Calculated properties

crystal & symmetry & method & remark & result \\
\hline
Ca$_{3}$BSbO$_{3}$ & P6$_{3}$/mmc, No. 194 & MACE-MPA-0+D3(BJ) (machine-learned potential) & - & unit cell volume (16 atoms) 283.2 Å³ \\
Ni$_{4}$BeSi & Pmn2$_{1}$, No. 31 & r2SCAN & - & unit cell volume (12 atoms) 119.6 Å³ \\
Ir2P3N & P21 & SevenNet-l3i5 (machine-learned potential) & doubtful: it relaxed to a cell whose proportions differ from the given one's by over 8% & unit cell volume 174.0 Å³; number of atoms in the cell 12 \\
Ti$_{3}$Pt$_{3}$GeSi$_{2}$ & P$\bar{6}$2m, No. 189 & PBEsol & - & unit cell volume 134.4 Å³; number of atoms in the cell 9; volume per atom 14.94 Å³ \\
Li$_{2}$SiSO$_{6}$ & R3, No. 146 & PET-OMat-S (machine-learned potential) & - & unit cell volume (hexagonal axes) 259.5 Å³; number of formula units Z 3 \\
Zr$_{3}$SeS & Cmcm, No. 63 & r2SCAN+D3(BJ) & - & unit cell volume (20 atoms) 406.2 Å³ \\
Sc$_{2}$AuSn & F$\bar{4}$3m, No. 216 & PET-MAD-S 1.6 (machine-learned potential) & - & unit cell volume 334.8 Å³; number of formula units Z 4 \\
Cs$_{2}$LiVP$_{2}$ & Ibam, No. 72 & PBE & - & unit cell volume (24 atoms) 882.2 Å³ \\
Rb2Zn3(SeO3)4 & P21/c & AM05 & - & unit cell volume 1567 Å³; number of formula units Z 4; volume per atom 18.65 Å³ \\
Sb$_{4}$S$_{5}$Te & C2/m, No. 12 & PET-OMAD-S (machine-learned potential) & - & unit cell volume (20 atoms) 660.0 Å³ \\
Ag2Ga3 & P-3m1 & PBEsol & - & unit cell volume 91.41 Å³; number of formula units Z 1 \\
Ta$_{2}$O$_{5}$ (tantalum pentoxide) & Pbam, No. 55 & PBEsol & - & unit cell volume (14 atoms) 243.8 Å³ \\